Calculated properties

- Al3Be on amorphous HfO2: r²SCAN (remark: a learned potential made the glass) workfunction of the detached gate metal 4.130 eV, unrelaxed work of adhesion 2.251 J/m2
- largely disordered PbPd/Al2O3 interface, with 4.5 O/nm² at the interface: r²SCAN (remark: a learned potential made the glass) workfunction of the detached gate metal 4.548 eV
- Pt3Mg/HfO2 interface: r²SCAN (remark: a learned potential made the glass) workfunction of the detached gate metal 3.86 eV, unrelaxed work of adhesion 2.34 J/m2
- Fe3Mo/Al2O3 interface: r²SCAN (remark: a learned potential made the glass) workfunction of the detached gate metal 4.046 eV, unrelaxed work of adhesion 2.214 J/m2
- crystalline TaWN2/ZrO2 interface, with 7 O/nm² at the interface: r²SCAN (remark: a learned potential made the glass) workfunction of the detached gate metal 6.697 eV
- Zr3Sc/ZrO2 interface: r²SCAN (remark: a learned potential made the glass) workfunction of the detached gate metal 3.316 eV, unrelaxed work of adhesion 4.303 J/m2
- crystalline Mo3Ru/ZrO2 interface, with 7 O/nm² at the interface: r²SCAN (remark: a learned potential made the glass) workfunction of the detached gate metal 5.868 eV, unrelaxed work of adhesion 3.311 J/m2